Calculated properties

Calculations on the (10-14) PbMg(BO3)2 surface (R-3, #148) with HSE06, with the vacuum from r2SCAN+rVV10 yield a surface ionisation energy by HSE06 of 8.80 eV and a surface electron affinity by HSE06 of 5.13 eV.
With HSE06, with the vacuum from r2SCAN+rVV10, we obtain for the (100) Cu2Al2SeS3 surface (Pm, #6) (against: TiO2) a surface ionisation energy by HSE06 of 5.45 eV and a surface electron affinity by HSE06 of 3.05 eV.
With HSE06, with the vacuum from r2SCAN+rVV10, we obtain for the (001) surface of zavaritskite (BiOF) (P4/nmm) (atoms: as cut) a surface ionisation energy by HSE06 of 7.82 eV and a surface electron affinity by HSE06 of 3.29 eV.
With HSE06, with the vacuum from r2SCAN+rVV10, we obtain for the (001) PdAu2TiO6 surface (C2/m, #12) a surface ionisation energy by HSE06 of 7.73 eV and a surface electron affinity by HSE06 of 5.06 eV.
Calculations on the (01-12) delafossite silver indium oxide surface with HSE06, with the vacuum from r2SCAN+rVV10 yield a surface ionisation energy by HSE06 of 6.20 eV and a surface electron affinity by HSE06 of 4.64 eV.
With HSE06, with the vacuum from r2SCAN+rVV10, we obtain for the (001) Cd2SnS4 surface (I-4, #82) a surface ionisation energy by HSE06 of 6.46 eV and a surface electron affinity by HSE06 at the most stable face of 4.00 eV.
Calculations on the (001) uranyl selenite surface (P21/m, #11) with HSE06, with the vacuum from r2SCAN+rVV10 yield a surface ionisation energy by HSE06 of 7.89 eV and a surface electron affinity by HSE06 at the most stable face of 3.66 eV.